DFT results

TlAuBr2Cl2 [C2/c, monoclinic] / r2SCAN+rVV10 / effective electron mass at 6° to the a direction: 2.5 m_0 / electron effective mass along b: 8.4 m_0 / effective electron mass at 6° to the ab-plane normal: 13 m_0
YPt3Sb [I4mm, tetragonal] / HSE / theoretical band gap in the presence of spin-orbit coupling: 0.00 eV
C24H26Co [P-1, triclinic] / r2SCAN+rVV10 / magnetic moment per atom: 0.0 μB per atom
TeSe [P1, triclinic], conduction electrons / HSE06 + SOC / Seebeck coefficient at 600 K and a carrier concentration of 1e+18 cm⁻³: -457 μV K⁻¹ / Seebeck coefficient at 600 K and a carrier concentration of 1e+19 cm⁻³: -273 μV K⁻¹ / Seebeck coefficient at 600 K and a carrier concentration of 1e+20 cm⁻³: -147 μV K⁻¹ / Seebeck coefficient at 600 K and a carrier concentration of 1e+21 cm⁻³: -88 μV K⁻¹
BaMgAg2Zn2 [P-3m1, trigonal] / r²SCAN / absolute value of eQV_zz/h at the magnesium nucleus: 4.68 MHz / highest nuclear quadrupole resonance frequency of magnesium: 1.40 MHz / EFG tensor eigenvalue V_zz for Ag: 7.13 ×10²¹ V/m² / EFG asymmetry parameter η at the Ag site: 0.00 / EFG tensor eigenvalue V_zz for Zn: 4.31 ×10²¹ V/m² / EFG asymmetry parameter η at the Zn site: 0.00
zircon-type holmium orthovanadate, 600 K / r²SCAN / phonon frequency below which 50% of the heat is carried: 66 cm-1 / phonon frequency below which 90% of the heat is carried: 282 cm-1
amorphous Ge25Sb20S55 / r2SCAN with HSE06's shift (remark: a learned potential made the glass; this method failed a lab check: Tauc gap, between like materials) / theoretical E_g (Tauc): 1.44 eV
SrYAuSe3 [P2_1/m, monoclinic] / r2SCAN + SOC (remark: The undoped crystal's own electrons and holes change the coefficient by 10 μV/K or more up to 10¹⁹ per cm³ at 600 K and up to 10¹⁹ at 900 K, and the second set's often at heavier doping and lower temperature too. Those values, of which some even have their sign reversed, hang on the gap, and on giving electrons and holes the same relaxation time. r2SCAN usually makes a gap too narrow. HSE06 gives these bands a gap of 0.91 eV) / intrinsic S at T = 300 K along the principal axis with the smallest σ: -526 μV K⁻¹ / intrinsic S at T = 600 K along the principal axis with the smallest σ: -243 μV K⁻¹ / intrinsic S at T = 900 K along the principal axis with the smallest σ: -134 μV K⁻¹
Mg2Pd3In2 [R-3m, rhombohedral] / r²SCAN (remark: metallic, and in good metals electrons carry most of the heat) / bulk-to-shear modulus ratio: 2.38 / longitudinal acoustic velocity: 4.42 km/s / transverse sound velocity: 2.29 km/s / average sound velocity: 2.57 km/s / Debye temperature (Θ_D): 289 K / minimal lattice thermal conductivity (k_min): 0.72 W m-1 K-1
antipolar orthorhombic zirconia / an optimally tuned hybrid (PBE-based) / tuned fraction of short-range exact exchange: 24.8 % / WF spread Ω for the orbital used to tune the hybrid: 1.10 Å²
Cs2TiTeO6 [Fm-3m] / r²SCAN / heat of formation: -1.8 eV atom⁻¹
In3AsSb2 [P-3m1, trigonal], ε_[0001] = -0.8%, uniaxial / r²SCAN / atomic volume: 26 Å3/atom
Ac3CuGa2O9 [P-3m1] / r²SCAN / distance to the convex hull: 26 meV/atom / cohesive energy (E_coh): 5.76 eV atom⁻¹ / mass density: 9.31 g cm⁻³ / E_form (SOC): -2.703 eV atom⁻¹
WCrNiIr [Pmmm, orthorhombic] / r²SCAN / EFG tensor eigenvalue V_zz for Ni: -1.40 ×10²¹ V/m² / EFG asymmetry parameter η at the Ni site: 0.67 / absolute value of eQV_zz/h at the nickel nucleus: 5.47 MHz / highest nuclear quadrupole resonance frequency of nickel: 2.93 MHz
Cu3Zn7 [C2/m] / r²SCAN / width of the photon-energy range with hyperbolic dispersion: 0.00 eV / average interband contribution to Im(ε) in the 800–2500 nm range: 9.9
Ti3Mn2Fe [P4/mmm, tetragonal] / r²SCAN / mean atoms-in-molecules (AIM) basin volume for Ti: 10.3 Å3 / mean atoms-in-molecules (AIM) basin volume for Mn: 16.9 Å3 / mean atoms-in-molecules (AIM) basin volume for Fe: 16.8 Å3